According to r2SCAN, LiCuGa2Se3S (space group Cm) has a volume of the conventional unit cell of 342.9 Å³ and a number of atoms in the cell of 16.

At the r²SCAN+U level, Zr2MoO6 (space group P-1) shows a conventional cell volume (Z = 1) of 102.2 Å³.

At the r2SCAN level, Hf2N2O (space group Cmc21) shows a unit-cell volume (Z = 4) of 401.2 Å³.

According to r²SCAN+D3(BJ)-ATM, Mg2La2Sb2O (space group I4/mmm) has a unit cell volume of 324.2 Å³ and a number of formula units Z of 2.

According to PBEsol, K2NiF4-type dibarium stannate has a cell volume (Z = 2) of 230.0 Å³ and a volume per atom of 16.43 Å³.

According to PBEsol, InGaAl2P4 (space group R3m) has a volume of the conventional unit cell (hexagonal axes) of 517.1 Å³ and a number of formula units Z of 3.

At the r²SCAN+D4 level, TeSe2 (space group R-3m) shows a conventional cell volume (hexagonal axes, Z = 3) of 254.3 Å³.

According to PBEsol, Ba2ScTaO6 (space group P4/mmm) has a cell volume of 137.8 Å³ and a number of atoms in the cell of 10.

According to r2SCAN, barium perchlorate (Ba(ClO4)2) (space group Fddd) has a volume of the conventional unit cell of 1227 Å³, a number of formula units Z of 8 and a volume per atom of 13.94 Å³.

According to PBE+D3(BJ), VNb3S4Se4 (space group P-3m1) has a cell volume of 227.9 Å³ and a number of formula units Z of 1.

At the PBEsol+D3(BJ) level, KGeO6I (space group P312) shows a unit-cell volume of 128.9 Å³, a number of atoms in the cell of 9 and a volume per atom of 14.32 Å³.

At the PBE level, ordered AlP0.6As0.4 (space group R3m) shows a cell volume (hexagonal axes, 30 atoms) of 666.2 Å³ and a volume per atom of 22.21 Å³.

At the MACE-MPA-0 (machine-learned potential) level, Sc2MnAlC (space group P4/mmm) shows a volume of the conventional unit cell (Z = 1) of 77.13 Å³.

At the GFN1-xTB (tight binding) level, TaNb10 (space group C2/m) shows a unit cell volume of 414.5 Å³, a number of atoms in the cell of 22 and a volume per atom of 18.84 Å³.

At the r²SCAN+U level, Sr2NiO4 (space group I4/mmm) shows a volume of the conventional unit cell (Z = 2) of 180.5 Å³ and a volume per atom of 12.89 Å³.

According to PET-OMat-S (machine-learned potential), MnFe2Ni3 (space group P2/m) has a volume of the conventional unit cell (Z = 1) of 68.44 Å³ and a volume per atom of 11.41 Å³.

According to PET-MAD-S 1.6 (machine-learned potential), Cd3AlGa2Bi3Te3 (space group Cc) has a unit-cell volume of 1617 Å³ and a number of atoms in the cell of 48.

According to r2SCAN, ThSi (space group Cmcm) has a cell volume (8 atoms) of 195.5 Å³.

At the PBE level, anatase hafnium(IV) oxide shows a unit cell volume (Z = 4) of 171.6 Å³.

According to PBEsol, MoSi (space group P4/nmm) has a unit cell volume (Z = 2) of 55.20 Å³ and a volume per atom of 13.80 Å³.

According to r2SCAN, alpha-trizinc diphosphide has a unit cell volume (40 atoms) of 730.8 Å³.

At the r2SCAN level, Sc3Pd2Au2 (space group C2/m) shows a unit cell volume of 253.0 Å³, a number of formula units Z of 2 and a volume per atom of 18.07 Å³.

At the LDA level, dihydrogen sulfide (H2S) (space group P42nm) shows a volume of the conventional unit cell of 71.29 Å³, a number of atoms in the cell of 6 and a volume per atom of 11.88 Å³.

According to PBEsol, rock-salt ScS (space group Fm-3m) has a unit cell volume of 136.8 Å³ and a number of formula units Z of 4.